Calculated properties

crystal, symmetry, system, functional, depth of empty surface states below the conduction band minimum [eV], direction-averaged surface stress (tensile positive) [N/m]
monoclinic Ba2SrTeO6(20-1) surface, C2/m, half a plane of Sr termination above BaO2, r2SCAN, 1.67, 1.3
orthorhombic Ca3SiO(110) surface, Imma, half a plane of CaSi termination above Ca, r2SCAN, 0.24, 0.3